Calculated properties

According to PBEsol, Ti2WB2 (P4/mbm) has an elastic stiffness c33 of 423.5 GPa, an elastic stiffness c44 of 187.4 GPa, a Hill-averaged Poisson ratio of 0.208, a polycrystalline P-wave velocity of 7.376 km s⁻¹, an isotropic aggregate VS of 4.481 km s⁻¹ and a θD^el of 657.4 K. According to PBEsol, trigonal In2YS3 (P-3m1, trigonal) has an elastic stiffness c33 of 90.36 GPa, an elastic stiffness c44 of 22.04 GPa, a Hill-averaged Poisson ratio of 0.302, a polycrystalline P-wave velocity of 4.047 km s⁻¹, an isotropic aggregate VS of 2.157 km s⁻¹ and a θD^el of 250.1 K. At the PBEsol level, tetragonal AlCu2Ti3 (P4/mmm, tetragonal) shows an elastic stiffness c33 of 190.5 GPa, an elastic stiffness c44 of 95.93 GPa, a Hill-averaged Poisson ratio of 0.319, a polycrystalline P-wave velocity of 6.023 km s⁻¹, an isotropic aggregate VS of 3.106 km s⁻¹ and a θD^el of 425.4 K. At the HSE06+D3 level, Cr2GeC MAX phase shows an elastic stiffness c33 of 241 GPa, an elastic stiffness c44 of 119 GPa and an elastic stiffness c66 of 90.8 GPa. According to optB86b-vdW, B1 LiCl has an elastic stiffness c33 of 62.9 GPa, an elastic stiffness c44 of 26.4 GPa and an elastic stiffness c66 of 26.4 GPa. Experimentally, it has a C44 of 24.6 GPa (single crystal, 300 K). According to PBEsol, KYO2 (P63/mmc) (at 10 GPa) has an elastic stiffness c33 of 201.2 GPa, an elastic stiffness c44 of 52.34 GPa, a Hill-averaged Poisson ratio of 0.285, a polycrystalline P-wave velocity of 6.877 km s⁻¹, an isotropic aggregate VS of 3.772 km s⁻¹ and a θD^el of 515.5 K. At the PBEsol level, tetragonal Mg3BN3 (P4/mmm, tetragonal) shows an elastic stiffness c33 of 271.3 GPa, an elastic stiffness c44 of 21.07 GPa, a Hill-averaged Poisson ratio of 0.313, a polycrystalline P-wave velocity of 8.232 km s⁻¹, an isotropic aggregate VS of 4.298 km s⁻¹ and a θD^el of 650.7 K.